* rubidium hexachloroantimonate(V) in C2/c: r2SCAN+rVV10 conduction-band effective mass 2.60 mₑ
* BaAl2ZrO6 in R32, at a pressure of 6 GPa: r²SCAN conduction-band effective mass 1.51 mₑ
* Rb3RhF6 in R-3: PBEsol conduction-band effective mass 2.81 mₑ
* Rb3DyHo2O6 in C2/m: r²SCAN conduction-band effective mass 0.58 mₑ
* YAm2TaO6 in P21/c: r²SCAN conduction-band effective mass 1.00 mₑ
* Na2SeS in P63mc: LDA conduction-band effective mass 0.31 mₑ
* KNbS2 in P-6m2: PBEsol conduction-band effective mass 0.86 mₑ
* LuCuSnS3 in P21/m: PBEsol conduction-band effective mass 0.44 mₑ
* Rb2NdErTe4 in P2/m: r2SCAN+rVV10 conduction-band effective mass 0.52 mₑ
* Cm2Ta2O7Cl2 in C2/m: r²SCAN conduction-band effective mass 3.00 mₑ
* C16H12Mn3N2O16 in P-1: r2SCAN+rVV10 conduction-band effective mass 4.50 mₑ
* Cd3Zn2Se3Te2 in Cm, -1.5% uniaxial strain along [100]: PBEsol conduction-band effective mass 0.06 mₑ
* MnCr2GeS6 in R3: r²SCAN conduction-band effective mass 1.10 mₑ
* C11H16Cl2N2O2Zn in P-1: r2SCAN+rVV10 conduction-band effective mass 12.00 mₑ
* NaNiPaSe3 in Cmcm: r²SCAN conduction-band effective mass 16.00 mₑ
* tin disulfide in Fd-3m, +1.2% shear deformation between [001] and [110]: PBEsol conduction-band effective mass 0.40 mₑ
* K5EuTaP4 in Cc: r2SCAN+rVV10 conduction-band effective mass 4.10 mₑ
* Rb5GdCr4O16 in P2/m: r²SCAN conduction-band effective mass 6.60 mₑ
* Tl2ScInF6 in R-3: r²SCAN conduction-band effective mass 0.70 mₑ
* InAl2SeS2 in C2/m: r2SCAN+D3(BJ) conduction-band effective mass 0.56 mₑ
* BaSrCdTeO6 in Cm: r²SCAN conduction-band effective mass 0.35 mₑ
* orthorhombic AgCNS in Pnnm, +3% equibiaxial strain in (001): PBEsol conduction-band effective mass 0.67 mₑ
* BaSrZnWO6 in F-43m: r2SCAN+rVV10 conduction-band effective mass 1.68 mₑ
* ordered GaP0.8Sb0.2 in Imm2: PBEsol (remark: doubtful) conduction-band effective mass 0.30 mₑ